Calculated properties

DFT (PBEsol) gives CuGa2V [P4/mmm] an average DOS within approximately ±0.4 eV of the Fermi level of 0.437 states/eV per atom.

TASK predicts that a neutral C vacancy (site 1 of 2) in C3OTi4 [Cmmm] (32-atom supercell) has an average DOS within approximately ±0.4 eV of the Fermi level of 0.323 states/eV per atom.

r2SCAN meta-GGA predicts that Ba6In2NO [Fm-3m] has an average DOS within approximately ±0.4 eV of the Fermi level of 0.834 states/eV per atom and a maximum zone-centre phonon frequency ω_max of the modelled cell of 284.6 cm^-1.

HSE12 gives NbTaTe2 [P-62m] an average DOS within approximately ±0.4 eV of the Fermi level of 0.507 states/eV per atom and a maximum zone-centre phonon frequency ω_max of the modelled cell of 247.9 cm^-1.

HSE06 hybrid DFT gives HfW2TiO8 [Imm2] an average DOS within approximately ±0.4 eV of the Fermi level of 0.065 states/eV per atom.

DFT (PBEsol) predicts that a neutral Cu vacancy in CuO4S [P-42c] (24-atom supercell) has an average DOS within approximately ±0.4 eV of the Fermi level of 0.385 states/eV per atom, a spin polarization near E_F of -8.27 %, a total spin magnetic moment of the cell of 4.98 μ_B and a largest local magnetic moment (spin contribution) of 0.829 μ_B.

DFT (PBEsol) gives a neutral Pd self-interstitial in AsPd2SiSr [I4mm] (25-atom supercell) an average DOS within approximately ±0.4 eV of the Fermi level of 0.454 states/eV per atom.

HSE06 hybrid DFT gives ScCu5 [P6/mmm] an average DOS within approximately ±0.4 eV of the Fermi level of 0.420 states/eV per atom, an isotropic shear modulus μ (Hill approximation) of 45.81 GPa, a Hill Young's modulus E_H of 120.7 GPa, an elastic constant C11 of 175.3 GPa, an elastic constant C12 of 76.59 GPa and an elastic constant C13 of 71.95 GPa.

rev-vdW-DF2 predicts that Zr2Pt2Se5Te3 [Pm] (-1.6% uniaxial strain along [100]) has an average DOS within approximately ±0.4 eV of the Fermi level of 0.278 states/eV per atom, a strain energy of 1.515 meV/atom and an axial stress under uniaxial loading (tensile positive) of -1.211 GPa.

r2SCAN+SOC gives a neutral Pt vacancy (4-fold site) in As2BaPt2 [I4/mmm] (30-atom supercell) an average DOS within approximately ±0.4 eV of the Fermi level of 0.334 states/eV per atom.

HSE06 hybrid DFT gives a neutral Kr interstitial in MgY2Pd3Al4 [P-4m2] (30-atom cell) an average DOS within approximately ±0.4 eV of the Fermi level of 0.402 states/eV per atom.

DFT-LDA gives CaO8Pd4 [R-3m] (biaxially strained by +3% in the (0001) plane, cell otherwise fixed) (remark: doubtful: the average over energy may be far from the value at the Fermi level itself, and can even change the other way) an average DOS within approximately ±0.4 eV of the Fermi level of 0.712 states/eV per atom.

HSE06 hybrid DFT predicts that C3Ge4Si5 [P3m1] (+0.8% equibiaxial strain in (0001)) has an average DOS within approximately ±0.4 eV of the Fermi level of 0.056 states/eV per atom.

DFT (PBEsol) predicts that CPb4Si7 [P3m1] has an average DOS within approximately ±0.4 eV of the Fermi level of 0.231 states/eV per atom.

DFT (PBEsol) gives C4Mo3N2Ti3 [P4mm] (in the Ti3Ta3C4N2 lattice) an average DOS within approximately ±0.4 eV of the Fermi level of 0.501 states/eV per atom.

OFR2 gives a neutral Y vacancy (next to 3 Ca, 12 Mg and 1 Y) in CaMg8Y3 [P3m1] (36-atom supercell) an average DOS within approximately ±0.4 eV of the Fermi level of 0.919 states/eV per atom.

HSE06 hybrid DFT predicts that Zn substituting for Ga (next to 6 Ga, 6 Pd and 1 Pt) in Ga4Pd3Pt [R3] (sublattice concentration 1/16) (remark: doubtful: the k-mesh, or the interpolation on it, may be too coarse) has an average DOS within approximately ±0.4 eV of the Fermi level of 0.270 states/eV per atom.

OFR2 predicts that InPd [R-3m] has an average DOS within approximately ±0.4 eV of the Fermi level of 0.342 states/eV per atom.

DFT (PBEsol) gives a substitutional Te impurity in gray tin (Sn) (sublattice concentration 1/32) (remark: doubtful) an average DOS within approximately ±0.4 eV of the Fermi level of 0.244 states/eV per atom.

DFT-LDA predicts that Al2Ga2N2PAs [Amm2] (Amm2 order with 50% unlike pairs) has an average DOS within approximately ±0.4 eV of the Fermi level of 0.098 states/eV per atom.

TM gives InN2Y3 [P6_3/mmc] (external pressure of 12 GPa) an average DOS within approximately ±0.4 eV of the Fermi level of 0.380 states/eV per atom.

DFT-LDA gives a neutral Mn vacancy in Na2MnSnO4 [P2/m] (32-atom cell) an average DOS within approximately ±0.4 eV of the Fermi level of 0.085 states/eV per atom, a spin polarization near E_F of 71.63 %, a total spin magnetic moment of the cell of 12.77 μ_B and a largest local magnetic moment (spin contribution) of 4.545 μ_B.

DFT (PBEsol) gives As2CdSi [Cm] an average DOS within approximately ±0.4 eV of the Fermi level of 0.290 states/eV per atom and an energy relative to the ordered I-42d structure of 168.2 meV/atom.

DFT-LDA predicts that As2BiSn4 [P1] has an average DOS within approximately ±0.4 eV of the Fermi level of 0.292 states/eV per atom.

HISS predicts that a neutral Au-on-Mn antisite in NbMnAu2 [P4/mmm] (32-atom cell) has an average DOS within approximately ±0.4 eV of the Fermi level of 0.447 states/eV per atom, a spin polarization near E_F of 1.90 %, a total spin magnetic moment of the cell of 4.572 μ_B and a largest local magnetic moment (spin contribution) of 4.543 μ_B.

DFT (PBEsol) gives NiPt4Sc [Cmmm] an average DOS within approximately ±0.4 eV of the Fermi level of 0.818 states/eV per atom.

r2SCAN meta-GGA gives a neutral Zr vacancy in MgSc2ZrO [P4/mmm] (40-atom cell) an average DOS within approximately ±0.4 eV of the Fermi level of 0.660 states/eV per atom.

HSE06 hybrid DFT predicts that a neutral Pd-on-Cu antisite defect in CuPdSc [Cmcm] (36-atom supercell) has an average DOS within approximately ±0.4 eV of the Fermi level of 0.499 states/eV per atom.

DFT-LDA gives Hf4Se3Ta4Te [I4mm] an average DOS within approximately ±0.4 eV of the Fermi level of 0.587 states/eV per atom.

HSE06 hybrid DFT predicts that a neutral Ti vacancy (13-fold site) in MoTi5 [P-1] (36-atom supercell) has an average DOS within approximately ±0.4 eV of the Fermi level of 0.790 states/eV per atom.

r2SCAN+D3(BJ)-ATM predicts that Se substituting for Te (site 7 of 8) in NbWMo2Te8 [Pm] (1 in 32) has an average DOS within approximately ±0.4 eV of the Fermi level of 0.331 states/eV per atom.

r2SCAN+D3(BJ) predicts that Y substituting for Zr (11-fold site) in SnZr4 [Imma] (6.25% Y doping) has an average DOS within approximately ±0.4 eV of the Fermi level of 1.040 states/eV per atom.